DFT results

With DFT-LDA, we obtain for Cd₃PAs (#67) a unit-cell volume of 472.5 Å³ and a number of formula units Z of 4.
Calculations on GaSc₂N₃ (#164) with DFT (PBE) yield a unit-cell volume of 131.5 Å³ and a number of atoms in the cell of 12.
With r2SCAN meta-GGA, we obtain for Sb₂Te₅ (#43) a unit-cell volume (Z = 8) of 2526 Å³.
With r2SCAN+D3(BJ), we obtain for ordered Ba₀.₅Sr₀.₅TiO₃ (#123) a unit-cell volume of 122.2 Å³, a number of atoms in the cell of 10 and a volume per atom of 12.22 Å³.